Simulation summary

Task: estimate the r2SCAN meta-GGA result for Ba3LaRu2O9 in P6_3/mmc.
Answer: percent change of axes for 1 percent of volume (a) 0.32 and percent change of axes for 1 percent of volume (c) 0.37